- BaLaNiO4 (I4mm): r²SCAN+U width of hyperbolic range 0.46 eV, mean interband ε2 from 800 to 2500 nm 3.4
- InAsSe3 (C2/m), interstitial H: r²SCAN+rVV10 with HSE06 band edges transition level above valence band (+1/-1) 0.60 eV, transition level below conduction band (+1/-1) 0.28 eV